Computed values

ABW-type RbAlSiO4 (at 300 K) was studied in DFT (r2SCAN), where its cubic forces at classical thermal displacements percent of harmonic equals 14. Within r2SCAN+rVV10 with HSE06 band edges, a GaSe/TeO2 heterobilayer (remark: this method failed a lab check: barrier for holes) is found to have a hole barrier from the lower sheet into the upper of -0.297 eV. Co1 Fe2 Si1 (space group Pmmm) was studied in DFT (r2SCAN), where its mean interband ε2 from 800 to 2500 nm equals 33. Within hybrid DFT (HSE06), As2 Co2 O8 Ra1 (space group R-3) is found to have a sizes of the largest moments within atomic spheres (Co) of 2.64 μB.